Simulation summary

## Zr₂Ni₃P₄ [#115]
the RPA on the bulk modulus (on r2SCAN's orbitals) results
B_0 (RPA): 168 GPa

## BaHfP₂ [#166]
r2SCAN+SOC results
DOS within ~0.2 eV of E_F: 0.131 states/eV per atom

## Sr3V2O3S4 [P63], at 600 K
r2SCAN meta-GGA results
single-grain lattice thermal conductivity κ_l (a axis, 100 nm grain): 0.62 W/(m K)
κ_L ∥ b (within one 100 nm grain): 0.62 W/(m K)
κ_L along c in a single 100 nm grain: 1.0 W/(m K)

## Sr₂MgTe₃ [#164], P3m1 chemical order, 17% hetero-pairs
HSE06 hybrid DFT results
ΔH_f: -1.6 eV/atom

## SrLaPd₂P₂ [#194]
r2SCAN meta-GGA results
elastic stiffness C11: 175 GPa
elastic stiffness C12: 91.8 GPa
elastic stiffness C13: 44.4 GPa
elastic stiffness C33: 133 GPa
elastic stiffness C44: 35.9 GPa

## LaScZn17 [R3m]
r2SCAN meta-GGA results
Sc quadrupolar coupling magnitude: 2.83 MHz
Sc NQR frequency ν_NQR (highest line): 0.606 MHz

## ordered Al₀.₅Ga₀.₅Te [#8]
r2SCAN+D3(BJ) results
atomic volume: 31 Å3/atom

## FrTlCuF₆ [#74]
HSE06 hybrid DFT results
calculated minimum direct band gap: 3.10 eV
calculated band-gap energy (incl. SOC): 3.10 eV

## PdPtGe₂ [#26]
r2SCAN meta-GGA results
L* value: 79
CIELAB a* (+ red, − green): -2
b* (CIELAB color): 1
C*_ab: 2

## Zr₂As₅ [#63]
r2SCAN+rVV10 results
mean ε2 over 800–2500 nm (interband only, no Drude term): 31

## Zr₂InN (101̄0) [#194]
r2SCAN+rVV10 results
E_vac − E_F: 3.8 eV

## Sb2S3 [C2/m], holes
r2SCAN + spin-orbit coupling results
remark: The undoped crystal's own electrons and holes change the coefficient by 10 μV/K or more up to 10¹⁸ per cm³ at 900 K, and the second set's often at heavier doping and lower temperature too. Those values hang on the gap, and on giving electrons and holes the same relaxation time. r2SCAN usually makes a gap too narrow. HSE06 gives these bands a gap of 1.69 eV
thermopower at 600 K for a doping level of 1e+18 cm⁻³: 720 μV/K
thermopower at 600 K for a doping level of 1e+19 cm⁻³: 522 μV/K
thermopower at 600 K for a doping level of 1e+20 cm⁻³: 323 μV/K
thermopower at 600 K for a doping level of 1e+21 cm⁻³: 121 μV/K

## Sn3O4 [P21/c], interstitial Ag
the study of a defect in DD-RSH-CAM (with r2SCAN+rVV10's lattice and size correction) results
donor level below the CBM (DD-RSH-CAM): 0.40 eV
defect acceptor ionization energy E_A − E_V from DD-RSH-CAM: 2.51 eV
DD-RSH-CAM depth of the defect's deepest level from the nearer band edge: 0.40 eV

## TiMoTe₃F [#156]
r2SCAN+rVV10 results
mean Ti Bader volume: 12.3 Å3
mean Mo Bader volume: 15.8 Å3
mean Te Bader volume: 30.6 Å3
mean F Bader volume: 14.9 Å3

## tetragonal cesium pertechnetate
r2SCAN meta-GGA results
ΔH_f: -1.9 eV/atom

## C₃₄H₂₀F₄O₂ [#2]
r2SCAN+rVV10 results
formation energy relative to the convex hull: 255 meV atom⁻¹
cohesion energy: 5.45 eV/atom
density ρ: 1.54 g/cm^3